Simulation summary

## TaNb3C4 (space group Pm-3m)
PBEsol+DMFT results
γ: 6.936 mJ/(mol K²)

## V₆BC₃ (space group P2₁/m, #11)
r²SCAN results
energy above the convex hull: 58 meV atom⁻¹
E_coh: 6.31 eV/atom
DOS(E_F): 0.52 per eV per atom
unenhanced Sommerfeld coefficient γ: 12.2 mJ/(mol K²)
mass per unit volume: 5.85 g/cm3

## Sr3ZnN (space group Pm-3m)
r2SCAN+rVV10 results
energy above the convex hull: 66 meV atom⁻¹
E_coh: 2.90 eV/atom
DOS(E_F): 0.04 per eV per atom
unenhanced Sommerfeld coefficient γ: 0.45 mJ/(mol K²)
mass per unit volume: 4.00 g/cm3

## ZrNbN₂ (space group C2/m, #12)
PBEsol+DMFT results
γ: 4.628 mJ/(mol K²)

## Zr₄Sb₂AsP (space group P-3m1, #164)
r²SCAN results
energy above the convex hull: 2 meV atom⁻¹
E_coh: 5.47 eV/atom
DOS(E_F): 0.27 per eV per atom
unenhanced Sommerfeld coefficient γ: 5.04 mJ/(mol K²)
mass per unit volume: 6.79 g/cm3
DFT+SOC formation energy: -1.213 eV/atom

## Pd₃In with 3 of 6 In atoms replaced by Sb
r²SCAN results
ΔV/V on formation from the elements: -12.6 %
Δ_fH: -0.450 eV/atom
energy above the convex hull of competing phases: 0.023 eV/atom

## RuPdPt2 (space group P4/mmm)
r²SCAN results
energy above the convex hull: 8 meV atom⁻¹
E_coh: 5.47 eV/atom
DOS(E_F): 1.24 per eV per atom
unenhanced Sommerfeld coefficient γ: 11.72 mJ/(mol K²)
mass per unit volume: 16.86 g/cm3
DFT+SOC formation energy: -0.035 eV/atom

## RuRh₂Zn (space group P4/mmm, #123)
r²SCAN results
energy above the convex hull: 46 meV atom⁻¹
E_coh: 4.84 eV/atom
DOS(E_F): 0.57 per eV per atom
unenhanced Sommerfeld coefficient γ: 5.32 mJ/(mol K²)
mass per unit volume: 11.44 g/cm3

## YMg₂Au (space group F-43m, #216)
r²SCAN results
energy above the convex hull: 95 meV atom⁻¹
E_coh: 3.21 eV/atom
DOS(E_F): 0.41 per eV per atom
unenhanced Sommerfeld coefficient γ: 3.84 mJ/(mol K²)
mass per unit volume: 6.50 g/cm3
DFT+SOC formation energy: -0.482 eV/atom

## CdAlAsSe (space group R3m, #160)
PET-OMAD-S (machine-learned potential) results
lowest optical phonon frequency at Γ (imaginary shown as negative): 48.09 cm^-1
direction-averaged CLTE at room temperature: 5.376 10⁻⁶/K
Grüneisen constant γ at room temperature: 0.617
constant-pressure heat capacity at room temperature: 92.80 J/(mol K)
entropy S at T = 298.15 K: 139.80 J/(mol K)

## NbPt (space group Pmma)
PBEsol+DMFT results
γ: 3.970 mJ/(mol K²)

## chalcopyrite MgSnAs2 (space group I-42d)
r2SCAN, harmonic results
band-edge frequency ratio f_upper/f_lower of the first phononic bandgap calculated with r2SCAN (1 if no gap exists): 1.04
zero-point energy (ZPE) calculated with r2SCAN: 32.2 meV atom⁻¹
DFT (r2SCAN) vibrational entropy at T = 298 K: 137.6 J/(mol K)

## ScNbSi (space group P4/nmm, #129)
r²SCAN results
energy above the convex hull: 0.0 meV atom⁻¹
E_coh: 5.74 eV/atom
DOS(E_F): 0.47 per eV per atom
unenhanced Sommerfeld coefficient γ: 3.36 mJ/(mol K²)
mass per unit volume: 4.93 g/cm3

## MnH₂ (space group I4/mmm, #139), P = 5 GPa
PBEsol+DMFT results
remark: not the ground state
γ: 25.248 mJ/(mol K²)

## Cu10Sb3 (space group P63/m)
r²SCAN results
energy above the convex hull: 86 meV atom⁻¹
E_coh: 3.50 eV/atom
DOS(E_F): 0.21 per eV per atom
unenhanced Sommerfeld coefficient γ: 6.4 mJ/(mol K²)
mass per unit volume: 9.00 g/cm3
DFT+SOC formation energy: 0.089 eV/atom

## Rb₆PbF₁₂ (space group R-3, #148)
r²SCAN results
energy above the convex hull: 66 meV atom⁻¹
E_coh: 3.37 eV/atom
DOS(E_F): 0.77 per eV per atom
unenhanced Sommerfeld coefficient γ: 34.4 mJ/(mol K²)
mass per unit volume: 3.68 g/cm3
DFT+SOC formation energy: -2.415 eV/atom

## CrAl5 (space group P6322)
r²SCAN results
lowest optical phonon frequency at Γ (imaginary shown as negative): 157.9 cm^-1
direction-averaged CLTE at room temperature: 10.88 10⁻⁶/K
linear thermal expansivity normal to the c-axis at room temperature: 11.34 10⁻⁶/K
α_c at room temperature: 9.955 10⁻⁶/K
Grüneisen constant γ at room temperature: 1.634
constant-pressure heat capacity at room temperature: 132.12 J/(mol K)

## MnIrS₃ (space group R-3, #148)
r²SCAN results
energy above the convex hull: 106 meV atom⁻¹
E_coh: 4.50 eV/atom
DOS(E_F): 0.30 per eV per atom
unenhanced Sommerfeld coefficient γ: 3.55 mJ/(mol K²)
mass per unit volume: 6.55 g/cm3
DFT+SOC formation energy: -0.657 eV/atom

## PtNi₃Al₄ (space group Im-3m, #229)
PBEsol+DMFT results
γ: 7.816 mJ/(mol K²)

## Y₂In (space group Pnma, #62)
r²SCAN results
energy above the convex hull: 9 meV atom⁻¹
E_coh: 4.03 eV/atom
DOS(E_F): 0.73 per eV per atom
unenhanced Sommerfeld coefficient γ: 5.16 mJ/(mol K²)
mass per unit volume: 5.61 g/cm3

## amorphous Zr₆₆Si₃₄
r²SCAN results
remark: a learned potential made the glass
vibrational entropy at 300 K: 3.73 k_B per atom
zero point energy E_ZP: 36.4 meV atom⁻¹

## AcRuSiH (space group P4/nmm, #129)
r²SCAN results
energy above the convex hull: 0.0 meV atom⁻¹
E_coh: 5.03 eV/atom
DOS(E_F): 0.26 per eV per atom
unenhanced Sommerfeld coefficient γ: 2.48 mJ/(mol K²)
mass per unit volume: 8.02 g/cm3
DFT+SOC formation energy: -0.825 eV/atom

## SnNi₃S₄ (space group P-43m, #215)
PBEsol+DMFT results
γ: 30.328 mJ/(mol K²)

## NbW3 (space group P4/mmm)
r²SCAN results
energy above the convex hull: 10 meV atom⁻¹
E_coh: 7.64 eV/atom
DOS(E_F): 0.37 per eV per atom
unenhanced Sommerfeld coefficient γ: 3.52 mJ/(mol K²)
mass per unit volume: 16.39 g/cm3
DFT+SOC formation energy: -0.044 eV/atom